{"compound": "Ge0.875Sn0.125/Si0.15625Ge0.84375 on Ge(001)", "method": "HSE06 with spin–orbit coupling", "Ev(Ge0.875Sn0.125) - Ev(Si0.15625Ge0.84375) [eV]": 0.352, "computed Eg(Si0.15625Ge0.84375) [eV]": 0.844}